Compound & Symmetry & System & Method & Remark & Result \\
\hline
2H-Si₀.₅Ge₀.₅ & - & +3.6% shear strain between [11-20] and [0001] & GFN1-xTB (tight binding) & - & lowest optical phonon at the zone centre (negative if imaginary) 62.32 cm⁻¹ \\
Pt₅Pd intermetallic & Cmmm, orthorhombic & +4.5% shear strain between [001] and [100] & HSE06 & - & lowest optical phonon at the zone centre (negative if imaginary) 100.7 cm⁻¹ \\
LaPdSi (lanthanum palladium silicide) & I4₁md, tetragonal & +0.75% uniaxial strain along [110] & PBEsol & - & lowest optical phonon at the zone centre (negative if imaginary) 72.41 cm⁻¹ \\
Ba₂SbZnN & P4/mmm, tetragonal & - & HSE06 & - & lowest optical phonon at the zone centre (negative if imaginary) -173.5 cm⁻¹ \\
TaNbCuAl₃ intermetallic & R3m, rhombohedral & +2% uniaxial strain along [1-100] & PBEsol & - & lowest optical phonon at the zone centre (negative if imaginary) 113.3 cm⁻¹ \\
TiNi4Ga & Cmmm & - & PBEsol & - & lowest optical phonon at the zone centre (negative if imaginary) -69.44 cm⁻¹ \\
LiGaS₂ (lithium gallium sulfide) & I4̄2d, tetragonal & - & PBEsol & - & lowest optical phonon at the zone centre (negative if imaginary) 111.5 cm⁻¹; mean electronic relative permittivity 5.040; long-wavelength refractive index (mean over directions) 2.245; birefringence (extraordinary less ordinary index) 0.072 \\
MgZn3Se2Te2 & P3m1 & - & vdW-DF2 & - & lowest optical phonon at the zone centre (negative if imaginary) 32.76 cm⁻¹ \\
Rb₄I₃BrF₄ & Amm2, orthorhombic & +1% uniaxial strain along [001] & r2SCAN & - & lowest optical phonon at the zone centre (negative if imaginary) 26.38 cm⁻¹; mean electronic relative permittivity 2.809; long-wavelength refractive index (mean over directions) 1.676 \\
MgAuSb & F-43m & +2% biaxial strain in the (001) plane & PET-OMAD-S (machine-learned potential) & - & lowest optical phonon at the zone centre (negative if imaginary) 115.8 cm⁻¹ \\
CsKAuAs (cesium potassium gold arsenide) & Ama2, orthorhombic & - & HSEsol+SOC & - & lowest optical phonon at the zone centre (negative if imaginary) 40.10 cm⁻¹ \\
BiSBr & P2₁/m, monoclinic & - & rVV10 & - & lowest optical phonon at the zone centre (negative if imaginary) 38.32 cm⁻¹ \\
Y2S2Se & Immm & - & PET-OMAD-S (machine-learned potential) & - & lowest optical phonon at the zone centre (negative if imaginary) 56.76 cm⁻¹ \\
Al₃In₃NP₅ & P3m1, trigonal & +1.5% uniaxial strain along [1-100], other dimensions held & r2SCAN & - & lowest optical phonon at the zone centre (negative if imaginary) 40.03 cm⁻¹ \\
Zr₃S₄Te₂ & P3̄m1, trigonal & at 3 GPa & r2SCAN+rVV10 & - & lowest optical phonon at the zone centre (negative if imaginary) 28.04 cm⁻¹ \\
MgHfIrTl intermetallic & F4̄3m, cubic & - & PBEsol & - & lowest optical phonon at the zone centre (negative if imaginary) 118.1 cm⁻¹; birefringence (extraordinary less ordinary index) 0.000 \\
γ-InSe & R3m & +3.38% shear strain between [1-100] and [11-20] & vdW-DF2 & - & lowest optical phonon at the zone centre (negative if imaginary) 35.58 cm⁻¹ \\
MnFr₂I₂Cl₄ & I4/mmm, tetragonal & +0.5% biaxial strain in the (001) plane & PBEsol & - & lowest optical phonon at the zone centre (negative if imaginary) 31.82 cm⁻¹ \\
Cr₃Si (chromium silicide) & Fm3̄m, cubic & -1.6% uniaxial strain along [001] & PBEsol & - & lowest optical phonon at the zone centre (negative if imaginary) 185.1 cm⁻¹ \\
Mg₂AlNbO₆ (magnesium aluminum niobium oxide) & I4/m, tetragonal & - & PBEsol & - & lowest optical phonon at the zone centre (negative if imaginary) -251.3 cm⁻¹; mean electronic relative permittivity 4.616; long-wavelength refractive index (mean over directions) 2.149; birefringence (extraordinary less ordinary index) -0.007 \\
VFeCoGa intermetallic & F4̄3m, cubic & -1.6% biaxial strain in the (001) plane & PBEsol & - & lowest optical phonon at the zone centre (negative if imaginary) 193.4 cm⁻¹ \\
ZrMo3Ge2 & I4mm & - & PBEsol & - & lowest optical phonon at the zone centre (negative if imaginary) 101.6 cm⁻¹ \\
AgSn₂Te₃ (silver tin telluride) & Immm, orthorhombic & +3% uniaxial strain along [010] & PBEsol & - & lowest optical phonon at the zone centre (negative if imaginary) -28.84 cm⁻¹ \\
Zn₃Cd₂S₂Te₃ & R3m, rhombohedral & - & PBEsol & - & lowest optical phonon at the zone centre (negative if imaginary) 24.48 cm⁻¹; mean lattice thermal conductivity at 300 K 2.784 W/(m K); lattice thermal conductivity across the c axis at 300 K 3.142 W/(m K); mean lattice thermal conductivity at 300 K with a single isotope of each element 2.825 W/(m K) \\
La4O & Pm-3m & -2.4% biaxial strain in the (110) plane, other dimensions held & HISS & - & lowest optical phonon at the zone centre (negative if imaginary) 68.19 cm⁻¹ \\
Mg3V2O8 & Cmce & - & PBEsol & - & lowest optical phonon at the zone centre (negative if imaginary) 136.2 cm⁻¹; mean electronic relative permittivity 3.799; long-wavelength refractive index (mean over directions) 1.949 \\
hexagonal close-packed Al & - & -0.8% uniaxial strain along [0001] & HSE06 & - & lowest optical phonon at the zone centre (negative if imaginary) 146.9 cm⁻¹ \\
KLiIn₂Se₄ (potassium lithium indium selenide) & I4̄, tetragonal & - & PBEsol & - & lowest optical phonon at the zone centre (negative if imaginary) 45.94 cm⁻¹; mean electronic relative permittivity 5.876; long-wavelength refractive index (mean over directions) 2.424 \\
Na2PbCdCl6 & R3 & +1.5% uniaxial strain along [1-100] & r2SCAN & - & lowest optical phonon at the zone centre (negative if imaginary) 60.75 cm⁻¹; mean electronic relative permittivity 3.198; long-wavelength refractive index (mean over directions) 1.788 \\
UGeS & I4/mmm, tetragonal & - & HSE06 & doubtful & lowest optical phonon at the zone centre (negative if imaginary) 77.99 cm⁻¹ \\
ordered CdSe₀.₂Te₀.₈ & I4̄m2, tetragonal & - & Stillinger-Weber (force field) & - & lowest optical phonon at the zone centre (negative if imaginary) 41.68 cm⁻¹ \\
Cu₂SrBaS₂F₂ & P4mm, tetragonal & - & PET-MAD-S 1.6 (machine-learned potential) & - & lowest optical phonon at the zone centre (negative if imaginary) 55.25 cm⁻¹ \\